{"formula": "Bi2SeSI2", "sg": "Pm", "xc": "DFT-HSE06", "calculated Eg (direct) [eV]": 2.24, "calculated Eg (with SOC) [eV]": 1.12, "calculated minimum vertical band gap in the presence of SOC [eV]": 1.29}
{"formula": "C18H22N4O6", "sg": "P-1", "xc": "r²SCAN+rVV10", "calculated Eg (direct) [eV]": 3.27}